First-principles data

r2SCAN meta-GGA predicts that half-Heusler LiGaSi has an electrons per atom (filled shells, Ga 4s) of 1.1, a band centre from the valence band top (filled shells, Ga 4s) of -7.90 eV, an electrons per atom (filled shells, Ga 4p) of 2.5, a band centre from the valence band top (filled shells, Ga 4p) of -4.08 eV, an electrons per atom (filled shells, Si 3p) of 3.0 and a band centre from the valence band top (filled shells, Si 3p) of -3.63 eV.
r2SCAN meta-GGA predicts that La₂Cu₂Ag [Cmmm] has a plasma frequency of 4.10 eV, a rms Fermi velocity of 4.74 ×10⁵ m/s, a resistivity times mean free path of 14.6 ×10⁻¹⁶ Ω m², a lowest plasma frequency of 3.88 eV, a highest plasma frequency of 4.22 eV and a resistivity times mean free path along best axis of 13.8 ×10⁻¹⁶ Ω m².
r2SCAN+rVV10 gives ZrCrSb [Pnma] (+0.8% uniaxial strain along [010]) a magnetic moment of 0.00 μB per atom.
MACE-MPA-0 (machine-learned potential) gives KLaHf₂O₆ [P4/mmm] a formation energy of -3.45 eV per atom.
DFT (PBEsol) gives Hf₃VCo₄ [P4/mmm] (biaxially strained by +1% in the (001) plane) a magnetic moment of 0.52 μB per atom.
r2SCAN meta-GGA gives MoIrGa [I4mm] a permittivity at 633 nm (ε1) of 8.9 and a permittivity at 633 nm (ε2) of 35.
r2SCAN+rVV10 gives KHgAuSe₂ [P2/c] a calculated least direct gap with spin-orbit coupling of 1.94 eV.
PET-OMat-S (machine-learned potential) predicts that CdSm₂Y [P4mm] has a lowest optical phonon at the zone centre (negative if imaginary) of 74.42 cm⁻¹.
r2SCAN meta-GGA predicts that YTiFe4 [F-43m] has a states at the Fermi level per eV per atom of its element (Y 4d) of 0.22, a states at the Fermi level per eV per atom of its element (Ti 3d) of 0.26 and a states at the Fermi level per eV per atom of its element (Fe 3d) of 0.31.
SevenNet-l3i5 (machine-learned potential) predicts that Li3SeF [Pm-3m] has a volume of 13.0 Å³ per atom.
r2SCAN+U predicts that LiVSi₂O₆ [P2₁/c] has a mean Bader basin volume (Li) of 3.3 Å³, a mean Bader basin volume (V) of 7.9 Å³, a mean Bader basin volume (Si) of 2.7 Å³ and a mean Bader basin volume (O) of 14.4 Å³.
r2SCAN meta-GGA predicts that Pd₄Au₅In [P-1] has a states at the Fermi level per eV per atom of its element (Pd 4d) of 0.23, a states at the Fermi level per eV per atom of its element (Au 5d) of 0.092, a states at the Fermi level per eV per atom of its element (In 5s) of 0.11 and a states at the Fermi level per eV per atom of its element (In 5p) of 0.30.
HSE06 hybrid DFT predicts that NH₄Cl·NH₃ [Pca2₁] has a calculated band gap of 6.24 eV.
HSE06 hybrid DFT gives P_N in Hf₂ZrAgN [P2/m] (1/6 substitution) a substitution energy of 3.00 eV.
r2SCAN + spin-orbit coupling predicts that hole carriers in Sr₂OI₂ [Ibam] has a highest power factor over relaxation time (300 K) of 9.0 ×10¹⁰ W/(m K² s), a highest power factor over relaxation time (600 K) of 14 ×10¹⁰ W/(m K² s) and a highest power factor over relaxation time (900 K) of 17 ×10¹⁰ W/(m K² s).
Boltzmann equation in r2SCAN gives chalcopyrite zinc silicon phosphide (temperature: 300) a mean lattice thermal conductivity in r2SCAN at 300 K of 27.7 W/(m K), a lattice thermal conductivity in its worst direction at 300 K by the Boltzmann equation in r2SCAN of 27.57 W/(m K), a ratio of the best direction's lattice thermal conductivity to the worst's at 300 K by the Boltzmann equation in r2SCAN of 1.01, a mean width of the phonons, as a share of their frequency, at 300 K by the Boltzmann equation in r2SCAN of 0.62 % and a share of the lattice thermal conductivity that is tunnelling between modes at 300 K by the Boltzmann equation in r2SCAN of 0.58 %.
SevenNet-l3i5 (machine-learned potential) gives ordered Ba₀.₂₅Sr₀.₂₅Ca₀.₅S₂ [P422] an elastic constant C44 of 20.33 GPa, a Poisson's ratio (Hill average) of 0.281, a longitudinal speed of sound in a polycrystal of 4.646 km/s, a transverse speed of sound in a polycrystal of 2.565 km/s and an elastic Debye temperature of 296.5 K.
r2SCAN+rVV10 predicts that C₈H₁₂CuN₄O₆V₂ [P2₁/c] has a mean Bader basin volume (Cu) of 11.0 Å³, a mean Bader basin volume (V) of 7.8 Å³, a mean Bader basin volume (C) of 9.6 Å³, a mean Bader basin volume (O) of 17.0 Å³, a mean Bader basin volume (N) of 11.7 Å³ and a mean Bader basin volume (H) of 5.8 Å³.
r2SCAN meta-GGA predicts that YCuAs₂ [I4/mmm] has a resistivity times mean free path along worst axis of 249 ×10⁻¹⁶ Ω m².
r2SCAN meta-GGA gives YZrCu₂ [P4/mmm] a volume of 19.0 Å³ per atom.
r2SCAN+rVV10 with HSE06 band edges gives a CoGa(110) contact on aluminum arsenide (110) (remark: this method failed a lab check: a barrier's change between two metals on one substrate) an electron barrier of 0.450 eV and a hole barrier of 1.53 eV.
r2SCAN meta-GGA predicts that Mg₃Pd₄Au [Pmmm] has a magnetic moment of 0.00 μB per atom.
BLYP gives Ca₈InN₄ [R-3m] a formation energy of -0.96 eV per atom.
r2SCAN meta-GGA gives MgNiGa [Imma] a unscreened plasma energy of free electrons of 4.95 eV, a least unscreened plasma energy over polarisations of 3.85 eV, a lowest plasmon of 15.33 eV, a plasmonic quality −ε1/ε2 at 633 nm of 0.44, a sunlight absorbed by an opaque piece of 38 % and a daylight through a 10 nm film of 30 %.